Task: estimate the r2SCAN+rVV10 with HSE06 band edges result for P21/c MoO2(010) on Pna21 BeSiN2(100) (remark: this method failed a lab check: a barrier's change between two metals on one substrate).
Answer: Schottky barrier Φn 4.78 eV and Schottky barrier Φp 1.73 eV

Q: What does r2SCAN with HSE06 band edges give for TiAl2/AlGaAs2(110) (remark: this method failed its lab check)?
A: The Schottky barrier Φn is 0.66 eV and the Schottky barrier Φp is 1.08 eV.

Q: What does r2SCAN+rVV10 with HSE06 band edges give for a film of tetragonal TiAl3(001) on cubic MgRh2O4(100) (remark: this method failed a lab check: a barrier's change between two metals on one substrate)?
A: The Schottky barrier Φn is 1.76 eV and the Schottky barrier Φp is 1.36 eV.

Task: estimate the r2SCAN+rVV10 with HSE06 band edges result for Fm-3m Co2MnSi(111) on P-3m1 La2O2S(0001) (remark: this method failed a lab check: a barrier's change between two metals on one substrate).
Answer: Schottky barrier Φn 1.21 eV and Schottky barrier Φp 2.87 eV

Q: What does r2SCAN with HSE06 band edges give for LaPt5/β-Ga2O3(100) (remark: this method failed its lab check)?
A: The Schottky barrier Φn is 0.41 eV and the Schottky barrier Φp is 3.78 eV.

Task: estimate the r2SCAN+rVV10 with HSE06 band edges result for 1L-GaSe on a NiTe2 electrode (remark: this method failed a lab check: a barrier's change between two contacts, against spectra).
Answer: Schottky barrier Φn 1.168 eV and Schottky barrier Φp 1.82 eV

Q: What does r2SCAN+rVV10 with HSE06 band edges give for Ag(001) on Pb-ended PbTiO3(100) (tetragonal perovskite structure)?
A: The Schottky barrier Φn is 1.35 eV.

Q: What does r2SCAN+rVV10 with HSE06 band edges give for a film of η′-Cu6Sn5(110) on orthorhombic InI(111) (remark: this method failed a lab check: a barrier's change between two metals on one substrate)?
A: The Schottky barrier Φn is 0.97 eV and the Schottky barrier Φp is 0.45 eV.

Q: What does DFT-r2SCAN give for NiSi2(001)/Si(001), Cl interstitial at the interface (1.69×10¹⁴ atoms/cm²) (remark: another sort of site lies lower; a lone dopant may differ; an idealized interface; this method failed its lab check)?
A: The electron SBH is 0.46 eV and the ΦBp is 0.32 eV.

Task: estimate the r2SCAN with HSE06 band edges result for MgIn on 4H-SiC(0001) (remark: this method failed its lab check).
Answer: Schottky barrier Φn 1.60 eV and Schottky barrier Φp 1.54 eV

Q: What does r2SCAN with HSE06 band edges give for Ni3Si on SiGe(001)?
A: The Schottky barrier Φn is 0.741 eV and the Schottky barrier Φp is 0.293 eV.

Q: What does r2SCAN+rVV10 with HSE06 band edges give for 1L-GeS on a Ti(10-11) electrode (remark: the sheet didn't stay whole; this method failed a lab check: a barrier's change between two contacts, against spectra)?
A: The Schottky barrier Φn is 1.22 eV and the Schottky barrier Φp is 1.18 eV.

Q: What does r2SCAN with HSE06 band edges give for HfAl3/ZnO(0001) (remark: this method failed its lab check)?
A: The Schottky barrier Φn is -0.59 eV and the Schottky barrier Φp is 3.09 eV.

Q: What does r2SCAN+rVV10 with HSE06 band edges give for monolayer SnS on V(110) (remark: the sheet didn't stay whole; this method failed a lab check: a barrier's change between two contacts, against spectra)?
A: The Schottky barrier Φn is 0.884 eV and the Schottky barrier Φp is 1.25 eV.

Task: estimate the r2SCAN+rVV10 with HSE06 band edges result for a film of hexagonal WB2(0001) on trigonal CaZn2As2(0001) (remark: this method failed a lab check: a barrier's change between two metals on one substrate).
Answer: Schottky barrier Φn 0.64 eV and Schottky barrier Φp 0.57 eV

Task: estimate the r2SCAN with HSE06 band edges result for Mg5Ga2 on diamond(001) (remark: this method failed its lab check).
Answer: Schottky barrier Φn 4.33 eV and Schottky barrier Φp 0.96 eV